Calculated properties

Formula, Symmetry, Method, Result
Zr₃OsCu, Cmcm, r²SCAN, "electrons per atom (filled shells, Zr 4d) 3.1; band centre from the Fermi level (filled shells, Zr 4d) -2.08 eV; electrons per atom (filled shells, Os 5d) 7.1; band centre from the Fermi level (filled shells, Os 5d) -2.75 eV; electrons per atom (filled shells, Cu 3d) 9.7; band centre from the Fermi level (filled shells, Cu 3d) -3.41 eV"
LaRhPdAs₂, P4/nmm, r²SCAN, "electrons per atom (filled shells, Pd 4d) 9.3; band centre from the Fermi level (filled shells, Pd 4d) -3.10 eV; electrons per atom (filled shells, As 4s) 1.5; band centre from the Fermi level (filled shells, As 4s) -11.65 eV; electrons per atom (filled shells, As 4p) 3.5; band centre from the Fermi level (filled shells, As 4p) -3.88 eV"